DFT results

beta-Si<sub>3</sub>N<sub>4</sub>, Pd substituting for Si; HSE; ZPL (e⁻ capture at q = -1) 3.11 eV; relaxation energy for electron capture in charge state -1 0.96 eV; average phonon energy for electron capture in charge state -1 81 meV; classical electron capture barrier for charge state -1 1.20 eV; vertical emission energy for radiative electron capture by the -1 state 2.15 eV; free-to-bound emission linewidth at 300 K (electron capture in charge state -1) 0.69 eV
rhombohedral ordered In<sub>1.5</sub>Ga<sub>0.5</sub>O<sub>3</sub> (space group R-3), O self-interstitial; r2SCAN with HSE06 band edges; ZPL (e⁻ capture at q = +1) 1.92 eV; relaxation energy for electron capture in charge state +1 1.12 eV; average phonon energy for electron capture in charge state +1 66 meV; lower limit of the Huang-Rhys parameter for electron capture at q = +1 16.8; vertical emission energy for radiative electron capture by the +1 state 0.81 eV
Zn4TeSe3 (space group P-43m), Te vacancy; r2SCAN+rVV10 with HSE06 band edges (remark: further charges may be stable); zero-phonon line energy E<sub>ZPL</sub> for capture of a hole by the defect with charge +1 1.40 eV; reorganization energy for hole capture by the q = +1 defect 1.06 eV; average phonon energy for hole capture in charge state +1 13 meV; Huang–Rhys factor (lower bound) for hole capture in the +1 charge state 80.8; classical activation barrier to radiationless hole capture at a centre of charge +1 0.03 eV
tetragonal AgCu<sub>2</sub>TaSe<sub>4</sub> (space group P-42m), F substituting for Se; r2SCAN+rVV10 with HSE06 band edges; zero-phonon line energy E<sub>ZPL</sub> for capture of a hole by the defect with charge 0 1.46 eV; reorganization energy for hole capture by the q = 0 defect 0.56 eV; emission peak energy for radiative hole capture in charge state 0 0.90 eV; emission FWHM at 300 K for hole capture in charge state 0 0.41 eV
zircon-type ScAsO<sub>4</sub> (space group I4<sub>1</sub>/amd), F substituting for O; r2SCAN with HSE06 band edges; zero-phonon line energy E<sub>ZPL</sub> for capture of a hole by the defect with charge -1 3.33 eV; reorganization energy for hole capture by the q = -1 defect 1.39 eV; average phonon energy for hole capture in charge state -1 57 meV; Huang–Rhys factor (lower bound) for hole capture in the -1 charge state 24.3; classical activation barrier to radiationless hole capture at a centre of charge -1 0.68 eV; emission peak energy for radiative hole capture in charge state -1 1.94 eV
rhombohedral Ca<sub>2</sub>Hf<sub>7</sub>O<sub>16</sub> (space group R-3), O self-interstitial; r2SCAN with HSE06 band edges; ZPL (e⁻ capture at q = +1) 5.15 eV; relaxation energy for electron capture in charge state +1 1.28 eV; average phonon energy for electron capture in charge state +1 83 meV; lower limit of the Huang-Rhys parameter for electron capture at q = +1 15.4; classical electron capture barrier for charge state +1 2.93 eV; vertical emission energy for radiative electron capture by the +1 state 3.87 eV
rhombohedral Pb<sub>2</sub>ZrTiO<sub>6</sub> (space group R3m), interstitial W atom; DD-RSH-CAM (remark: further charges may be stable); zero-phonon line energy E<sub>ZPL</sub> for capture of a hole by the defect with charge +5 2.24 eV; average phonon energy for hole capture in charge state +5 74 meV; emission FWHM at 300 K for hole capture in charge state +5 0.54 eV
monoclinic P<sub>2</sub>Te<sub>2</sub>O<sub>9</sub> (space group Cc), C substituting for O, site 4a at 0.07 0.09 0.17; r2SCAN with HSE06 band edges (remark: further charges may be stable); ZPL (e⁻ capture at q = 0) 2.54 eV; relaxation energy for electron capture in charge state 0 1.21 eV; average phonon energy for electron capture in charge state 0 63 meV; lower limit of the Huang-Rhys parameter for electron capture at q = 0 19.1; classical electron capture barrier for charge state 0 0.36 eV; vertical emission energy for radiative electron capture by the 0 state 1.33 eV
Ba2TiSi2O8 (space group P4bm), interstitial H; r2SCAN with HSE06 band edges; zero-phonon line energy E<sub>ZPL</sub> for capture of a hole by the defect with charge -1 4.12 eV; reorganization energy for hole capture by the q = -1 defect 2.82 eV; emission peak energy for radiative hole capture in charge state -1 1.30 eV; emission FWHM at 300 K for hole capture in charge state -1 0.96 eV
B-Ta<sub>2</sub>O<sub>5</sub> (space group C2/c), C substituting for O, site 8f at 0.11 0.45 0.97; r2SCAN with HSE06 band edges; zero-phonon line energy E<sub>ZPL</sub> for capture of a hole by the defect with charge +2 2.68 eV; reorganization energy for hole capture by the q = +2 defect 0.99 eV; average phonon energy for hole capture in charge state +2 101 meV; classical activation barrier to radiationless hole capture at a centre of charge +2 0.72 eV; emission peak energy for radiative hole capture in charge state +2 1.69 eV; emission FWHM at 300 K for hole capture in charge state +2 0.76 eV
Sr3GeO5 (space group P4/ncc), interstitial Sr; r2SCAN with HSE06 band edges (remark: further charges may be stable); zero-phonon line energy E<sub>ZPL</sub> for capture of a hole by the defect with charge 0 2.99 eV; reorganization energy for hole capture by the q = 0 defect 1.36 eV; average phonon energy for hole capture in charge state 0 51 meV; classical activation barrier to radiationless hole capture at a centre of charge 0 0.49 eV; emission peak energy for radiative hole capture in charge state 0 1.63 eV
monoclinic ordered SrSe<sub>0.2</sub>S<sub>0.8</sub> (space group C2/m), Se vacancy; r2SCAN+rVV10 with HSE06 band edges (remark: further charges may be stable); ZPL (e⁻ capture at q = +2) 1.81 eV; relaxation energy for electron capture in charge state +2 0.52 eV; average phonon energy for electron capture in charge state +2 22 meV; lower limit of the Huang-Rhys parameter for electron capture at q = +2 23.7; classical electron capture barrier for charge state +2 0.81 eV; vertical emission energy for radiative electron capture by the +2 state 1.29 eV
orthorhombic GeS (space group Pnma), F substituting for S; r2SCAN+rVV10 with HSE06 band edges; zero-phonon line energy E<sub>ZPL</sub> for capture of a hole by the defect with charge -1 0.91 eV; reorganization energy for hole capture by the q = -1 defect 0.40 eV; average phonon energy for hole capture in charge state -1 19 meV; Huang–Rhys factor (lower bound) for hole capture in the -1 charge state 20.7; classical activation barrier to radiationless hole capture at a centre of charge -1 0.16 eV; emission peak energy for radiative hole capture in charge state -1 0.51 eV
orthorhombic Li<sub>4</sub>CaB<sub>10</sub>O<sub>16</sub>(OH)<sub>4</sub> (space group Pnc2), H vacancy, site 4c at 0.32 0.12 0.36; r2SCAN with HSE06 band edges (remark: further charges may be stable); ZPL (e⁻ capture at q = 0) 4.77 eV; relaxation energy for electron capture in charge state 0 1.41 eV; average phonon energy for electron capture in charge state 0 108 meV; lower limit of the Huang-Rhys parameter for electron capture at q = 0 13.1; vertical emission energy for radiative electron capture by the 0 state 3.36 eV; free-to-bound emission linewidth at 300 K (electron capture in charge state 0) 0.93 eV
hexagonal La<sub>3</sub>CuSiSe<sub>7</sub> (space group P6<sub>3</sub>), Se vacancy, site 6c at 0.11 0.58 0.73; r2SCAN+rVV10 with HSE06 band edges (remark: further charges may be stable); ZPL (e⁻ capture at q = +2) 1.28 eV; relaxation energy for electron capture in charge state +2 0.93 eV; average phonon energy for electron capture in charge state +2 8 meV; lower limit of the Huang-Rhys parameter for electron capture at q = +2 122.4; classical electron capture barrier for charge state +2 0.03 eV
kieserite (MgSO<sub>4</sub>·H<sub>2</sub>O), Cu substituting for Mg; r2SCAN with HSE06 band edges; zero-phonon line energy E<sub>ZPL</sub> for capture of a hole by the defect with charge -1 4.36 eV; reorganization energy for hole capture by the q = -1 defect 1.18 eV; average phonon energy for hole capture in charge state -1 97 meV; Huang–Rhys factor (lower bound) for hole capture in the -1 charge state 12.1; classical activation barrier to radiationless hole capture at a centre of charge -1 2.16 eV; emission peak energy for radiative hole capture in charge state -1 3.19 eV
tetragonal YAgTe<sub>2</sub> (space group P-42<sub>1</sub>m), Te vacancy; r2SCAN+rVV10 with HSE06 band edges; zero-phonon line energy E<sub>ZPL</sub> for capture of a hole by the defect with charge +1 1.00 eV; reorganization energy for hole capture by the q = +1 defect 1.14 eV
monoclinic Sr<sub>2</sub>SiO<sub>4</sub>, Al substituting for Si; r2SCAN with HSE06 band edges; ZPL (e⁻ capture at q = 0) 4.97 eV; relaxation energy for electron capture in charge state 0 1.45 eV; average phonon energy for electron capture in charge state 0 57 meV; lower limit of the Huang-Rhys parameter for electron capture at q = 0 25.4; classical electron capture barrier for charge state 0 2.13 eV; vertical emission energy for radiative electron capture by the 0 state 3.52 eV
polar orthorhombic HfO<sub>2</sub> (space group Pca2<sub>1</sub>), Ni substituting for Hf; HSE; ZPL (e⁻ capture at q = -1) 4.81 eV; relaxation energy for electron capture in charge state -1 1.23 eV; average phonon energy for electron capture in charge state -1 68 meV; lower limit of the Huang-Rhys parameter for electron capture at q = -1 18.1; classical electron capture barrier for charge state -1 2.59 eV; vertical emission energy for radiative electron capture by the -1 state 3.57 eV
BaZrO3 (space group R-3c), Zr on Ba's site; r2SCAN with HSE06 band edges (remark: further charges may be stable); zero-phonon line energy E<sub>ZPL</sub> for capture of a hole by the defect with charge +1 3.71 eV; reorganization energy for hole capture by the q = +1 defect 0.93 eV; average phonon energy for hole capture in charge state +1 59 meV; Huang–Rhys factor (lower bound) for hole capture in the +1 charge state 15.8; classical activation barrier to radiationless hole capture at a centre of charge +1 2.07 eV; emission peak energy for radiative hole capture in charge state +1 2.78 eV
triclinic NaP<sub>15</sub> (space group P-1), Se substituting for P, site 2i at 0.11 0.91 0.35; r2SCAN+rVV10 with HSE06 band edges; zero-phonon line energy E<sub>ZPL</sub> for capture of a hole by the defect with charge 0 1.48 eV; reorganization energy for hole capture by the q = 0 defect 0.53 eV; average phonon energy for hole capture in charge state 0 21 meV; Huang–Rhys factor (lower bound) for hole capture in the 0 charge state 25.5; classical activation barrier to radiationless hole capture at a centre of charge 0 0.42 eV; emission peak energy for radiative hole capture in charge state 0 0.95 eV
rhombohedral YOF, O vacancy; r2SCAN with HSE06 band edges (remark: further charges may be stable); zero-phonon line energy E<sub>ZPL</sub> for capture of a hole by the defect with charge +1 4.39 eV; reorganization energy for hole capture by the q = +1 defect 1.87 eV; average phonon energy for hole capture in charge state +1 41 meV; Huang–Rhys factor (lower bound) for hole capture in the +1 charge state 45.5; classical activation barrier to radiationless hole capture at a centre of charge +1 0.85 eV; emission peak energy for radiative hole capture in charge state +1 2.52 eV
MgO, C substituting for Mg; HSE; ZPL (e⁻ capture at q = +2) 3.47 eV; relaxation energy for electron capture in charge state +2 2.16 eV; vertical emission energy for radiative electron capture by the +2 state 1.31 eV; free-to-bound emission linewidth at 300 K (electron capture in charge state +2) 1.07 eV
tetragonal BaZrN<sub>2</sub> (space group P4/nmm), N vacancy, site 2c at 0.25 0.25 0.68; r2SCAN with HSE06 band edges (remark: further charges may be stable); zero-phonon line energy E<sub>ZPL</sub> for capture of a hole by the defect with charge +1 1.18 eV; reorganization energy for hole capture by the q = +1 defect 0.28 eV; average phonon energy for hole capture in charge state +1 51 meV; Huang–Rhys factor (lower bound) for hole capture in the +1 charge state 5.5; classical activation barrier to radiationless hole capture at a centre of charge +1 0.72 eV; emission peak energy for radiative hole capture in charge state +1 0.90 eV
Tl2HfSe3 (space group P21/m), V on Hf's site; r2SCAN+rVV10 with HSE06 band edges (remark: further charges may be stable); ZPL (e⁻ capture at q = -1) 0.59 eV; relaxation energy for electron capture in charge state -1 0.31 eV; average phonon energy for electron capture in charge state -1 19 meV; lower limit of the Huang-Rhys parameter for electron capture at q = -1 16.1; classical electron capture barrier for charge state -1 0.07 eV
orthorhombic CsSbF<sub>4</sub> (space group Pbam), F vacancy, site 4g at 0.11 0.72 0; r2SCAN with HSE06 band edges; zero-phonon line energy E<sub>ZPL</sub> for capture of a hole by the defect with charge 0 3.82 eV; reorganization energy for hole capture by the q = 0 defect 2.70 eV; average phonon energy for hole capture in charge state 0 25 meV; Huang–Rhys factor (lower bound) for hole capture in the 0 charge state 109.3; classical activation barrier to radiationless hole capture at a centre of charge 0 0.12 eV; emission peak energy for radiative hole capture in charge state 0 1.12 eV
monoclinic SrP<sub>3</sub> (space group C2/m), O substituting for P, site 8j at 0.15 0.25 0.99; r2SCAN with HSE06 band edges (remark: further charges may be stable); ZPL (e⁻ capture at q = +1) 0.73 eV
orthorhombic Mg<sub>2</sub>GeO<sub>4</sub> (space group Imma), Li substituting for Mg, site 4e at 0 0.25 0.64; r2SCAN with HSE06 band edges (remark: further charges may be stable); ZPL (e⁻ capture at q = 0) 3.26 eV; relaxation energy for electron capture in charge state 0 1.35 eV; average phonon energy for electron capture in charge state 0 66 meV; lower limit of the Huang-Rhys parameter for electron capture at q = 0 20.5; classical electron capture barrier for charge state 0 0.67 eV; vertical emission energy for radiative electron capture by the 0 state 1.91 eV
orthorhombic ordered BaSe<sub>0.8</sub>S<sub>0.2</sub> (space group Immm), N substituting for Se, site 4j at 0.5 0 0.1; r2SCAN+rVV10 with HSE06 band edges; zero-phonon line energy E<sub>ZPL</sub> for capture of a hole by the defect with charge -1 1.73 eV; reorganization energy for hole capture by the q = -1 defect 0.61 eV; average phonon energy for hole capture in charge state -1 15 meV; Huang–Rhys factor (lower bound) for hole capture in the -1 charge state 39.4; classical activation barrier to radiationless hole capture at a centre of charge -1 0.52 eV; emission peak energy for radiative hole capture in charge state -1 1.12 eV
rhombohedral BaTiO3 (space group R3m), interstitial Fe; r2SCAN with HSE06 band edges; zero-phonon line energy E<sub>ZPL</sub> for capture of a hole by the defect with charge +2 2.49 eV; reorganization energy for hole capture by the q = +2 defect 0.98 eV; average phonon energy for hole capture in charge state +2 67 meV; Huang–Rhys factor (lower bound) for hole capture in the +2 charge state 14.7; emission peak energy for radiative hole capture in charge state +2 1.51 eV
SnPO3F (space group P21/c), F vacancy; r2SCAN+rVV10 with HSE06 band edges; ZPL (e⁻ capture at q = 0) 2.23 eV; relaxation energy for electron capture in charge state 0 1.47 eV; average phonon energy for electron capture in charge state 0 68 meV; classical electron capture barrier for charge state 0 0.10 eV
BeGeN2 (space group Pna21), Ge vacancy; r2SCAN with HSE06 band edges (remark: further charges may be stable); zero-phonon line energy E<sub>ZPL</sub> for capture of a hole by the defect with charge -2 2.54 eV; reorganization energy for hole capture by the q = -2 defect 0.46 eV; average phonon energy for hole capture in charge state -2 81 meV; Huang–Rhys factor (lower bound) for hole capture in the -2 charge state 5.7; classical activation barrier to radiationless hole capture at a centre of charge -2 2.34 eV; emission peak energy for radiative hole capture in charge state -2 2.08 eV